DFT results

We ran r²SCAN+rVV10 on Rb2LiVS4 [Fddd] and found that its highest phonon frequency is 533 cm-1, its mean phonon frequency is 211 cm-1, its Debye temperature of the mean phonon frequency is 406 K, its widest phonon gap is 73 cm-1, its zero point energy is 39.3 meV/atom and its isochoric specific heat at 298 K is 0.496 J/(g K). When InCrTeO6 [P-31c] is calculated with r²SCAN+U, the highest phonon frequency is 742 cm-1, the mean phonon frequency is 407 cm-1, the Debye temperature of the mean phonon frequency is 780 K, the widest phonon gap is 79 cm-1, the zero point energy is 75.6 meV/atom and the isochoric specific heat at 298 K is 0.412 J/(g K). We ran r2SCAN meta-GGA on Ag3Mg2SbO6 [P3112] and found that its highest phonon frequency is 727 cm-1, its highest longitudinal phonon frequency at gamma is 727 cm-1, its mean phonon frequency is 336 cm-1, its Debye temperature of the mean phonon frequency is 644 K, its widest phonon gap is 0 cm-1 and its zero point energy is 62.5 meV/atom. When KB3H8 [P21/m] is calculated with r2SCAN meta-GGA, the highest phonon frequency is 2562 cm-1, the highest longitudinal phonon frequency at gamma is 2561 cm-1, the mean phonon frequency is 1054 cm-1, the Debye temperature of the mean phonon frequency is 2021 K, the widest phonon gap is 808 cm-1 and the zero point energy is 195.9 meV/atom.